compound & space group & case & functional & remark & result \\
\hline
tetragonal TiNi$_9$Sb$_2$ & P4/mmm, tetragonal & - & r2SCAN meta-GGA & - & quadrupole coupling size (Sb) 33.3 MHz; highest NQR line (Sb) 10.0 MHz \\
HF3 & P21/m & - & HSE06+D3(BJ) & - & calculated band gap 5.7 eV \\
hexagonal YCo$_3$Zn$_2$ & P6/mmm, hexagonal & - & r2SCAN meta-GGA & - & magnetic moment 0.7 μB/atom \\
Nb(110) coating on Pt$_2$Si(101) & - & - & r2SCAN+rVV10 & this method failed its lab check & work of separation 3.95 J/m²; work of adhesion (at most twice the metal's surface energy) 3.95 J/m²; contact angle 54 degrees \\
monoclinic CrZrTe$_4$ & P2/m, monoclinic & - & r2SCAN+rVV10 & - & states at the Fermi level per eV per atom of its element (Cr 3d) 0.29; states at the Fermi level per eV per atom of its element (Zr 4d) 0.23; states at the Fermi level per eV per atom of its element (Te 5s) 0.007; states at the Fermi level per eV per atom of its element (Te 5p) 0.42 \\
alpha-TiNBr & Pmmn & - & HSE06 + spin-orbit coupling & - & undoped Seebeck coefficient (900 K) 73 μV/K \\
rhombohedral Pd$_3$AuSb$_8$ & R-3, rhombohedral & - & r2SCAN meta-GGA & - & unscreened plasma energy of free electrons 3.23 eV; least unscreened plasma energy over polarisations 3.17 eV; lowest plasmon 15.84 eV; sunlight absorbed by an opaque piece 38 %; daylight through a 10 nm film 12 %; width of hyperbolic range 0.00 eV \\
tetragonal HfTiSb & P4/nmm, tetragonal & - & r2SCAN meta-GGA & - & plasma frequency 3.63 eV; rms Fermi velocity 4.15 ×10⁵ m/s; resistivity times mean free path 16.5 ×10⁻¹⁶ Ω m²; lowest plasma frequency 2.45 eV; highest plasma frequency 4.09 eV; resistivity times mean free path along best axis 13.3 ×10⁻¹⁶ Ω m² \\
orthorhombic La$_3$Ni$_4$P$_4$ & Immm, orthorhombic & - & r2SCAN meta-GGA & - & shear modulus 70.3 GPa; Young's modulus 177 GPa; Poisson ratio 0.25; density 6.76 g/cm³; hydrostatic bulk modulus 120 GPa; universal anisotropy index 0.16 \\
orthorhombic ScZnGaAl & Pmmm, orthorhombic & titanium substitutional on scandium, site fraction 1/8 & r2SCAN meta-GGA & - & lattice constant a 4.004 Å; lattice constant b 4.009 Å; lattice constant c 4.071 Å; mean distance from the doped site to its 12 nearest neighbours 2.808 Å; change in volume per atom -1.365 % \\
tetragonal BaZnGaGe$_2$ & I-4m2, tetragonal & - & r2SCAN meta-GGA & - & field gradient Vzz (Ge) -6.36 ×10²¹ V/m²; field gradient's asymmetry (Ge) 0.68; quadrupole coupling size (Ge) 30.2 MHz; highest NQR line (Ge) 4.83 MHz \\
chalcopyrite zinc tin nitride & I-42d, tetragonal & biaxially strained by -0.5% in the (001) plane & r2SCAN meta-GGA & - & lowest optical phonon at the zone centre (negative if imaginary) 140.4 cm⁻¹ \\
orthorhombic Y$_6$ZnTe$_2$ & Pnma, orthorhombic & - & r2SCAN+rVV10 & - & magnetisation 0.001 T; spin polarisation at Fermi level -22 % \\
orthorhombic Na$_2$Ga$_2$GeS$_6$ & Fdd2, orthorhombic & - & r2SCAN meta-GGA & - & static dielectric constant 8 \\
half-Heusler DyPtSb & - & tellurium substitutional on antimony, in the growth regime where the defect forms most readily & r2SCAN with HSE06 band edges & - & formation energy with Fermi level at valence band top (charge +1) 0.34 eV; formation energy with Fermi level at valence band top (charge 0) 1.11 eV \\
tetragonal NaTlHgF$_6$ & P4$_2$nm, tetragonal & - & r2SCAN meta-GGA & - & hole mass (in the ab plane) 2.0 m_e \\
hexagonal Mg$_2$RuAl$_3$ & P6$_3$/mmc, hexagonal & - & r2SCAN meta-GGA & - & unscreened plasma energy of free electrons 4.55 eV; least unscreened plasma energy over polarisations 3.57 eV; lowest plasmon 16.40 eV; sunlight absorbed by an opaque piece 39 %; daylight through a 10 nm film 20 %; width of hyperbolic range 0.00 eV \\
(110) tetragonal LaCoPdSb$_2$ surface & P4/nmm, tetragonal & 6.8 Å thick & HSE12s & - & work function 4.3 eV \\
tetragonal MgWPt$_6$ & P4/mmm, tetragonal & - & r2SCAN meta-GGA & metallic, and in good metals electrons carry most of the heat & bulk over shear modulus 2.31; longitudinal sound speed 4.50 km/s; transverse sound speed 2.36 km/s; mean sound speed 2.64 km/s; Debye temperature 317 K; minimum lattice thermal conductivity 0.83 W/(m K) \\
trigonal RbPaV$_2$O$_8$ & P-3m1, trigonal & - & r2SCAN meta-GGA & - & field gradient Vzz (V) -2.64 ×10²¹ V/m²; field gradient's asymmetry (V) 0.00; quadrupole coupling size (V) 3.32 MHz; highest NQR line (V) 0.711 MHz \\
TiCuSb & I4/mmm & (001) surface, 13.4 Å film & HSE06 hybrid DFT & - & work function 3.7 eV \\
HfZrO4 & Cmmm & holes & HSE06 + spin-orbit coupling & - & Seebeck coefficient at 600 K (doping 1e+18 per cm³) 664 μV/K; Seebeck coefficient at 600 K (doping 1e+19 per cm³) 466 μV/K; Seebeck coefficient at 600 K (doping 1e+20 per cm³) 271 μV/K; Seebeck coefficient at 600 K (doping 1e+21 per cm³) 105 μV/K \\
La3CoBi & I4/mcm & - & r2SCAN+rVV10 & - & quadrupole coupling size (Bi) 25.6 MHz; highest NQR line (Bi) 4.27 MHz \\
monoclinic Al$_5$Si & Cm, monoclinic & - & r2SCAN meta-GGA & - & permittivity at 633 nm (ε1) -65; permittivity at 633 nm (ε2) 21 \\
Al2VO4 & P4122 & - & r2SCAN meta-GGA & - & volume 10 Å³/atom \\
BaYTe₂F & No. 123 & - & r2SCAN+rVV10 & - & distance to the next valence band 0.44 eV \\
hexagonal YFe$_2$C$_6$ & P6/mmm, hexagonal & in the YFe$_2$O$_6$ lattice & PBEsol+DMFT & - & largest lasting moment of a d shell in the paramagnet 2.028 μB; largest instantaneous moment of a d shell 2.604 μB \\
AlB2-type TiB2 & P6/mmm & dilute Si solute & r2SCAN meta-GGA & it replaces B & heat of solution at saturation 2.31 eV; change of volume 9.3 Å³ per solute atom; strongest binding with a neighbouring vacancy 1.95 eV \\
rhombohedral PbIrF$_6$ & R-3, rhombohedral & - & SevenNet-l3i5 (machine-learned potential) & doubtful: it relaxed to a cell whose proportions differ from the given one's by over 8% & shear modulus (Hill average) 8.77 GPa; Young's modulus (Hill average) 21.43 GPa; elastic constant C11 21.89 GPa; elastic constant C12 0.39 GPa; elastic constant C13 13.51 GPa; elastic constant C33 34.39 GPa \\
P63/mmc Ti2GaN(0001) on R-3m KLuS2(0001) & - & - & r2SCAN+rVV10 & - & shortest distance across 3.61 Å; interface dipole 2.98 eV \\
tetragonal PbNbNO$_2$ & P4/mmm, tetragonal & P = 3 GPa & r2SCAN meta-GGA & - & change in volume -1.414 % \\
orthorhombic Ra$_2$ZnAs$_2$ & Ibam, orthorhombic & - & HSE06 hybrid DFT & - & calculated band gap 1.2 eV \\